Within r2SCAN meta-GGA, La2Ti2HfZrPt4 [C222] is found to have a cell volume V of 441.5 Å³, a number of formula units Z of 2 and a volume per atom of 22.08 Å³.
Within r2SCAN meta-GGA, Sr4Fe3O10 [I4/mmm] is found to have a cell volume V (Z = 2) of 407.0 Å³.
Within r2SCAN meta-GGA, cadmium oxide (CdO) [Fm-3m] is found to have a cell volume V (8 atoms) of 104.2 Å³.
Within r2SCAN meta-GGA, C11b NbSi2 is found to have a cell volume V of 87.90 Å³ and a number of formula units Z of 2.
Ca2RuZn3 [R-3m] was studied in r2SCAN meta-GGA, where its cell volume V (hexagonal axes) equals 334.5 Å³ and its number of formula units Z equals 3.
ilmenite-type LiAsO3 was studied in HSE06 hybrid DFT, where its cell volume V (hexagonal axes) equals 285.8 Å³ and its number of atoms in the cell equals 30.
Ba2Fe2P2N [C2/m] was studied in r2SCAN meta-GGA, where its cell volume V equals 289.0 Å³, its number of formula units Z equals 2 and its volume per atom equals 20.64 Å³.
nickel indium germanide (Ni3In2Ge) [P6/mmm] was studied in r²SCAN+rVV10, where its cell volume V (6 atoms) equals 95.14 Å³ and its volume per atom equals 15.86 Å³.